rocksalt indium monoselenide by DFT-r2SCAN → conventional cell volume (8 atoms) 201.3 Å³
cubic Ag2SeBr6 [Fm-3m, #225] by DFT (LDA) → conventional cell volume 931.5 Å³, number of atoms in the cell 36
triclinic LuScSiGeO7 [P1, #1] by MACE-MPA-0 (machine-learned potential) → conventional cell volume (Z = 1) 140.2 Å³, volume per atom 12.74 Å³
triclinic In2GaAlSbP3 [P1, #1] by DFT-PBEsol → conventional cell volume 196.8 Å³, number of atoms in the cell 8, volume per atom 24.60 Å³
trigonal K3NaNi2O8 [P-3m1, #164] by r2SCAN+U → conventional cell volume 214.8 Å³, number of atoms in the cell 14
RhZnSb [F-43m] by r2SCAN+rVV10 → conventional cell volume 221.8 Å³, number of formula units Z 4
rhombohedral BFO [R3c, #161] by DFT-PBE (remark: not the ground state; doubtful) → conventional cell volume (hexagonal axes) 385.0 Å³, number of atoms in the cell 30, volume per atom 12.83 Å³
Cr2Ni3Pt3 [Fmmm] by DFT-r2SCAN → conventional cell volume 419.2 Å³, number of formula units Z 4
Sr3Al3Si2NbO14 [P321] by DFT-r2SCAN → conventional cell volume 294.4 Å³, number of atoms in the cell 23, volume per atom 12.80 Å³
orthorhombic InAlPAs [Pmn21, #31] by DFT-PBEsol → conventional cell volume (8 atoms) 192.5 Å³
tetragonal CaBiS2F [P4/nmm, #129] by PBEsol+D3(BJ) → conventional cell volume (Z = 2) 205.7 Å³
Pb5Se2S2Te [Immm] by GAM → conventional cell volume 645.0 Å³, number of atoms in the cell 20
Be2B2O5 [P21] by DFT-r2SCAN → conventional cell volume 127.8 Å³, number of atoms in the cell 18, volume per atom 7.100 Å³
orthorhombic Rb2Zn3SiAs4 [Ibam, #72] by r2SCAN+rVV10 → conventional cell volume 954.4 Å³, number of atoms in the cell 40, volume per atom 23.86 Å³
orthorhombic Cd5S3Se2 [Immm, #71] by DFT-PBEsol → conventional cell volume 414.0 Å³, number of formula units Z 2
CaRu2GeP [I4mm] by SCAN → conventional cell volume 167.8 Å³, number of atoms in the cell 10, volume per atom 16.78 Å³
rhombohedral calcium fluorosilicate (CaSiF6) [R-3, #148] by DFT-r2SCAN → conventional cell volume (hexagonal axes) 326.6 Å³, number of formula units Z 3
orthorhombic Ca2PbZr3O9 [Pnma, #62] by DFT-r2SCAN → conventional cell volume (Z = 4) 799.8 Å³
orthorhombic silicon dioxide (SiO2) [C2221, #20] by DFT-PBE → conventional cell volume (24 atoms) 377.3 Å³, volume per atom 15.72 Å³
cubic Cs2PuBr6 [Fm-3m, #225] by r2SCAN+U → conventional cell volume 1396 Å³, number of atoms in the cell 36
Na6CaPdSc2O8 [P-1] by r2SCAN+rVV10 → conventional cell volume 233.5 Å³, number of formula units Z 1, volume per atom 12.97 Å³
monoclinic La11MnNi3Ge6 [Cm, #8] by DFT-PBE → conventional cell volume 1117 Å³, number of atoms in the cell 42
cubic nickel germanide (NiGe) [Pm-3m, #221] by TPSS → conventional cell volume 25.48 Å³, number of atoms in the cell 2
fcc iridium [Fm-3m, #225] by PBEsol+SOC → conventional cell volume (4 atoms) 56.47 Å³